HgAl4 (Pmmn) / r2SCAN / net moment: 0.00 μB per formula unit
Li4TeO5 (I4/m) / r2SCAN / net moment: 0.00 μB per formula unit
PtWO4 (P-1) / r2SCAN+U / net moment: 0.00 μB per formula unit
InMoO6 (P2) / r2SCAN+rVV10 / net moment: 0.00 μB per formula unit
Al3Te5 (P2_1) / r2SCAN / net moment: 0.00 μB per formula unit
Al2RuFeO6 (R3) / WC (remark: another spin order may be lower) / net moment: 3.24 μB per formula unit
CsLuMnTe3 (Cmcm) / r2SCAN / net moment: 0.00 μB per formula unit
CoNiCu3 (Cm) / r2SCAN (remark: another spin order may be lower) / net moment: 2.40 μB per formula unit